compound; space group; case; theory; calculated band-gap energy [eV]
BiAg5Se4; Immm; -; hybrid DFT (HSE06); 0.6
Bi2VZr3Ti3; P-62m; -; HSE12; 0.0
BeK2SiSe4; Fddd; -; hybrid DFT (HSE06); 3.1
Y1.5Lu0.5O3; Ia-3; random alloy; hybrid DFT (HSE06); 5.5
ordered Ta0.5Nb0.5W; Pmmm; +3% biaxial strain in the (001) plane; hybrid DFT (HSE06); 0.0
Cr3Se4; P-3m1; -; r²SCAN+rVV10; 0.0
RhCrO4; I41md; -; hybrid DFT (HSE06); 0.0
Ir2Mg2Si; P4/mbm; -; DFT (r2SCAN); 0.0
Au2CuF6; C2/c; -; hybrid DFT (HSE06); 2.4
BiAu9Ca2; R-3m; -; hybrid DFT (HSE06); 0.0
C26H34N8NiO6S2; P-1; -; hybrid DFT (HSE06); 2.8
Ga2InBSb4; R3m; at 2 GPa; hybrid DFT (HSE06); 0.0
Pa3Tl2Se8; C2/m; -; hybrid DFT (HSE06); 0.4
IrCaSiN; P4/nmm; -; hybrid DFT (HSE06); 0.0
Hf9V11Si10; Pmm2; -; DFT (r2SCAN); 0.0
TiTaTe4; P-3m1; -; r²SCAN+rVV10; 0.0